r2SCAN predicts that NaAu<sub>2</sub>F<sub>7</sub> (C2/c) has an effective mass of holes at 10° to the bc-plane normal of 21 m0, an effective hole mass parallel to b of 24 m0 and a m<sub>h</sub>* (10° from c) of 32 m0.
r2SCAN+rVV10 gives CsGdCl4 (P-1) a hole mass m<sub>h</sub> at 3 degrees from [110] of 2.6 m0, a hole mass m<sub>h</sub> at 10 degrees from [1−10] of 5.8 m0 and a m<sub>h</sub>* (11° from c*) of 26 m0.
r2SCAN predicts that CsTlSc<sub>2</sub>S<sub>4</sub> (P-6m2) has a m* of holes parallel to the (001) plane of 1.6 m0 and a hole effective mass along the c axis of 0.39 m0.
r2SCAN gives SrTcH<sub>9</sub> (P6<sub>3</sub>/mmc) a m* of holes parallel to the (001) plane of 1.1 m0 and a hole effective mass along the c axis of 0.72 m0.
r2SCAN predicts that LiLa<sub>2</sub>AgO<sub>2</sub>Se<sub>2</sub> (P-4m2) has a m* of holes parallel to the (001) plane of 0.58 m0 and a hole effective mass along the c axis of 2.0 m0.
r2SCAN+rVV10 predicts that Rb<sub>4</sub>GeBr<sub>6</sub> (R-3c) has a m* of holes parallel to the (001) plane of 4.8 m0 and a hole effective mass along the c axis of 4.5 m0.